Computed values

- ZrTiO4 (space group P1): r²SCAN second-order elastic constant C45 15.7 GPa, second-order elastic constant C46 -7.0 GPa, second-order elastic constant C56 6.1 GPa
- Bi(SeO3)Cl (space group P212121): r²SCAN maximum phonon wavenumber 809 cm⁻¹, highest long-wavelength LO phonon frequency ωLO 809 cm⁻¹, mean phonon frequency 285 cm⁻¹, Debye temp. (from avg. phonon frequency) 547 K, max. phononic bandgap width 125 cm⁻¹, zero-point energy (ZPE) 53.1 meV atom⁻¹
- hexagonal Sn6Mn6Hf (space group P6/mmm, No. 191), Nb as a dilute alloying solute: r²SCAN (remark: it replaces Mn; with a chemical potential of -0.1 eV for the replaced atom) dissolution energy from the elemental solute -0.23 eV
- SnWO4 (space group Pnna): phonons at Γ and the response to a field (r2SCAN) effective polar phonon energy 54 meV
- AuS2Br (space group C2221): r2SCAN+rVV10 atomic volume 25.9 A^3/atom
- tetragonal BeHgSe2 (space group I-42d, No. 122), hole carriers: r2SCAN + spin-orbit coupling S (300 K, doping 1e+18 cm⁻³) 476 μV K⁻¹, S (300 K, doping 1e+19 cm⁻³) 287 μV K⁻¹, S (300 K, doping 1e+20 cm⁻³) 137 μV K⁻¹, S (300 K, doping 1e+21 cm⁻³) 51 μV K⁻¹
- tetragonal CuZrHf2 (space group P4/mmm, No. 123): r²SCAN interband part of Im ε(ω) at a photon energy of 3 eV 13, interband part of Im ε(ω) at a photon energy of 5 eV 8.9
- Bi2Ge2Te5 (space group R3m), at 600 K: r2SCAN+rVV10 upper cut-off frequency enclosing 50% of the integrated spectral thermal conductivity κ(ω) for 100 nm grains 37 cm⁻¹, upper cut-off frequency enclosing 90% of the integrated spectral thermal conductivity κ(ω) for 100 nm grains 83 cm⁻¹
- tetragonal AlGa4Cu3Ca2 (space group P-4m2, No. 115): r²SCAN absolute value of the nuclear quadrupole coupling constant of aluminum 2.93 MHz, highest pure quadrupole resonance frequency of aluminum 0.879 MHz
- Ti3NbS8 (space group R-3m): r2SCAN+rVV10 titanium 3d density of states at the Fermi energy per eV per titanium atom 0.68, niobium 4d density of states at the Fermi energy per eV per niobium atom 1.28, sulfur 3p density of states at the Fermi energy per eV per sulfur atom 0.12
- tetragonal CaTl2GeS4 (space group I-42m, No. 121): GGA-PBEsol lowest zone-centre optic mode frequency (negative when imaginary) 30.69 cm⁻¹
- tetragonal Pd2PtCa (space group P4/mmm, No. 123): LDA+SOC average DOS within approximately ±0.2 eV of the Fermi level 0.943 states/eV per atom, ⟨vF⟩ 3.198 10⁵ m/s
- tetragonal Mn2BaPSb (space group I4mm, No. 107), antiferromagnetic order between adjacent (110) planes: GGA-PBEsol net magnetic moment μ 0.38 μB/atom
- rhombohedral ZnCo4Cr3 (space group R-3m, No. 166): GGA-PBEsol lowest zone-centre optic mode frequency (negative when imaginary) 128.9 cm⁻¹
- tetragonal Nb4N5 (space group I4/m, No. 87): r²SCAN F_vib including zero-point energy at 50 K 69 meV atom⁻¹, F_vib including zero-point energy at 100 K 68 meV atom⁻¹, F_vib including zero-point energy at 200 K 60 meV atom⁻¹, F_vib including zero-point energy at 298 K 45 meV atom⁻¹, F_vib including zero-point energy at 600 K -37 meV atom⁻¹, F_vib including zero-point energy at 1000 K -201 meV atom⁻¹
- NbO(110) on a TiO2(101) [I4_1/amd] substrate: r2SCAN+rVV10 shortest distance across the interface 1.95 Å, interface dipole (ID) -2.49 eV
- trigonal KRbCsSb (space group P-3m1, No. 164): r2SCAN+rVV10 shifted to the HSE06 gap refractive index for 589 nm light polarised normal to the c axis 2.54, refractive index along the c axis at 589 nm 3.23
- orthorhombic TaBa3As3O (space group Pnma, No. 62), 600 K: r2SCAN+rVV10 upper cut-off frequency enclosing 50% of the integrated spectral thermal conductivity κ(ω) for 100 nm grains 38 cm⁻¹, upper cut-off frequency enclosing 90% of the integrated spectral thermal conductivity κ(ω) for 100 nm grains 80 cm⁻¹
- monoclinic V2O9Se2 (space group P2_1/c, No. 14), N substitutional on O, 4e (0.06, 0.54, 0.84), under optimal growth conditions for forming this defect: r2SCAN+rVV10 with HSE06 band edges (remark: further charges may be stable) defect formation energy at the valence band maximum (q = +3) 0.38 eV, defect formation energy at the valence band maximum (q = +2) 0.65 eV, defect formation energy at the valence band maximum (q = +1) 2.21 eV, defect formation energy at the valence band maximum (q = 0) 4.15 eV, defect formation energy at the valence band maximum (q = -1) 6.03 eV
- K3GdCl6 (space group P21/c): r2SCAN+rVV10 E above hull 28 meV atom⁻¹, atomization energy per atom 3.97 eV atom⁻¹, density 2.67 g/cm³
- ZrSi2(010) on a BaTe(100) substrate: r2SCAN+rVV10 shortest distance across the interface 3.02 Å
- trigonal Mn3Cs6Cl14 (space group P3, No. 143): r2SCAN+U+rVV10 average atomic basin volume of cesium from Bader analysis 38.2 Å³, average atomic basin volume of manganese from Bader analysis 12.0 Å³, average atomic basin volume of chlorine from Bader analysis 34.7 Å³
- La2Mg3Cu9 (space group C222): r²SCAN nearest-neighbour Cu–Cu distance 2.44 Å, shortest Mg–Cu bond length 2.65 Å, nearest-neighbour Mg–Mg distance 2.65 Å, shortest La–Cu bond length 2.88 Å
- orthorhombic PtNiFe6 (space group Cmmm, No. 65): r2SCAN + spin-orbit coupling Ni orbital moment for magnetization along the c axis 0.057 Bohr magnetons, m_orb(Ni) for M ∥ b 0.058 Bohr magnetons
- trigonal Ce2N2S (space group P-3m1, No. 164): r²SCAN average atomic basin volume of cerium from Bader analysis 17.2 Å³, average atomic basin volume of nitrogen from Bader analysis 14.3 Å³, average atomic basin volume of sulfur from Bader analysis 25.8 Å³
- monoclinic Mn2NiSe4 (space group C2/m, No. 12): r²SCAN (remark: metallic, and in good metals electrons carry most of the heat) B/G 2.16, longitudinal sound velocity 4.20 km/s, transverse acoustic velocity 2.25 km/s, average sound speed v_avg 2.51 km/s, θ_Debye 280 K, glass limit of κ_lat 0.68 W/(m K)
- tetragonal Al4Ga2P3Sb3 (space group P-4m2, No. 115): PET-MAD-S 1.6+D3(BJ) (machine-learned potential) lowest zone-centre optic mode frequency (negative when imaginary) 50.09 cm⁻¹, orientation-averaged phonon thermal conductivity at 300 K 24.88 W/(m K), phonon thermal conductivity perpendicular to the c-axis at 300 K 29.29 W/(m K), phonon thermal conductivity along the c-axis at 300 K 16.07 W/(m K), orientation-averaged phonon thermal conductivity at 300 K for isotopically pure material 25.50 W/(m K)
- Sc0.5Zr0.5Al3 (space group Pm-3m), random alloy: r²SCAN ΔEf -0.50 eV atom⁻¹
- monoclinic PtPdMg2 (space group P2_1, No. 4): r²SCAN net magnetic moment μ 0.00 μB/atom
- monoclinic ZnGaInO4 (space group P2/m, No. 10), Si-vacancy pair (Si_{Ga}–V_{In}), ordered alloy phase: HSE (remark: Si_Ga–v_In(+2) can rearrange into a lower defect; the host may rearrange around Si_Ga–v_In(+2); a lower state of Si_Ga–v_In(+2) may be missing; Si_Ga–v_In can rearrange into a lower defect; the host may rearrange around v_In(0)) complex binding energy (EF at the VBM, positive means attraction) 0.82 eV
- orthorhombic MnRb2S3 (space group Cmce, No. 64): r2SCAN+rVV10 shortest Mn–S bond length 2.12 Å, shortest Rb–S bond length 3.28 Å
- cubic ZrOS, mobile electrons: r2SCAN + spin-orbit coupling S (900 K, doping 1e+18 cm⁻³) -779 μV K⁻¹, S (900 K, doping 1e+19 cm⁻³) -581 μV K⁻¹, S (900 K, doping 1e+20 cm⁻³) -383 μV K⁻¹, S (900 K, doping 1e+21 cm⁻³) -188 μV K⁻¹